First-principles data

- AlScZr₂ (Pmm2): SevenNet-l3i5 (machine-learned potential) (remark: doubtful: it relaxed to a cell whose proportions differ from the given one's by over 8%) lowest optical phonon at the zone centre (negative if imaginary) 82.17 cm⁻¹
- Na₂SiSeO₆ (R3), constrained to the Na₂SiTeO₆ lattice: r2SCAN+D3(BJ) lowest optical phonon at the zone centre (negative if imaginary) 193.4 cm⁻¹, mean electronic relative permittivity 3.187, long-wavelength refractive index (mean over directions) 1.785, birefringence (extraordinary less ordinary index) -0.255
- Ag₂InO₄ (I4₁/a): DFT-PBEsol lowest optical phonon at the zone centre (negative if imaginary) 95.62 cm⁻¹
- YScIn₂N₄ (C2/m), biaxial ε∥ = -1.2%, (001) plane: DFT-PBEsol lowest optical phonon at the zone centre (negative if imaginary) 119.0 cm⁻¹, mean electronic relative permittivity 8.973, long-wavelength refractive index (mean over directions) 2.995
- CuInPbTe3Se (P1): DFT-PBEsol lowest optical phonon at the zone centre (negative if imaginary) 37.06 cm⁻¹
- Mg₂YSbO₆ (R3̄), constrained to the Mg₂BiSbO₆ lattice: r2SCAN+D3(BJ) lowest optical phonon at the zone centre (negative if imaginary) 149.8 cm⁻¹, mean electronic relative permittivity 3.343, long-wavelength refractive index (mean over directions) 1.829, birefringence (extraordinary less ordinary index) 0.017
- Ti₂InC MAX phase: hybrid DFT (HSE06) lowest optical phonon at the zone centre (negative if imaginary) 68.49 cm⁻¹
- VIrAl₂ (Fm3̄m): DFT-PBEsol lowest optical phonon at the zone centre (negative if imaginary) 169.0 cm⁻¹
- Al₄Pb (I4/m): hybrid DFT (HSE06) lowest optical phonon at the zone centre (negative if imaginary) 90.26 cm⁻¹
- ordered CdS₀.₇₅Te₀.₂₅ (Cm), under uniaxial strain of -1% in the [100] direction: Stillinger-Weber (force field) lowest optical phonon at the zone centre (negative if imaginary) 74.76 cm⁻¹
- ordered AuIn₀.₅Ga₀.₅S₂ (I4̄), constrained to the Ag₂InGaS₄ lattice: DFT-PBEsol lowest optical phonon at the zone centre (negative if imaginary) -27.68 cm⁻¹
- TlNbO₃ (R3m): WC lowest optical phonon at the zone centre (negative if imaginary) 104.6 cm⁻¹
- GeTiO₄ (Cc), (100) biaxial strain, ε∥ = +2%, ε⊥ = 0: DFT-PBEsol lowest optical phonon at the zone centre (negative if imaginary) 19.03 cm⁻¹
- BeC2 (P42/mnm): DFT (LDA) lowest optical phonon at the zone centre (negative if imaginary) -428.7 cm⁻¹
- Al₃As₂Sb (P3m1): PET-MAD-S 1.6 (machine-learned potential) lowest optical phonon at the zone centre (negative if imaginary) 39.34 cm⁻¹, mean lattice thermal conductivity at 300 K 31.11 W/(m K), lattice thermal conductivity across the c axis at 300 K 37.86 W/(m K), lattice thermal conductivity along the c axis at 300 K 17.59 W/(m K), mean lattice thermal conductivity at 300 K with a single isotope of each element 31.41 W/(m K)
- Nb₅Ru (P4/mmm), under uniaxial strain of +1.6% in the [100] direction: DFT-PBEsol lowest optical phonon at the zone centre (negative if imaginary) 77.60 cm⁻¹
- InAl₅AsSb₅ (P3m1), biaxial ε∥ = +1.5%, (112̄0) plane: PET-MAD-S 1.6 (machine-learned potential) lowest optical phonon at the zone centre (negative if imaginary) 30.36 cm⁻¹
- C16 Zr₂Ni (I4/mcm): DFT-PBEsol lowest optical phonon at the zone centre (negative if imaginary) 125.2 cm⁻¹
- Ru₂Co₂Ni (P2/m), biaxial ε∥ = -1%, (001) plane: DFT (r2SCAN) lowest optical phonon at the zone centre (negative if imaginary) 83.48 cm⁻¹
- Ba₂P (Pnnm): hybrid DFT (HSE06) lowest optical phonon at the zone centre (negative if imaginary) 20.70 cm⁻¹
- ordered HgS₀.₂₅Se₀.₂₅Te₀.₅ (Amm2): Stillinger-Weber (force field) lowest optical phonon at the zone centre (negative if imaginary) 39.91 cm⁻¹
- NiAs-type PtSn (P6₃/mmc), biaxial ε∥ = -0.75%, (0001) plane: PET-OMat-S (machine-learned potential) lowest optical phonon at the zone centre (negative if imaginary) 79.88 cm⁻¹
- ordered Cs₀.₂₅K₀.₂₅Rb₀.₅MgBi (I4mm): DFT-PBEsol lowest optical phonon at the zone centre (negative if imaginary) 48.76 cm⁻¹
- B4 ZnO, biaxial ε∥ = -1.2%, (101̄0) plane: DFT-PBEsol lowest optical phonon at the zone centre (negative if imaginary) 86.11 cm⁻¹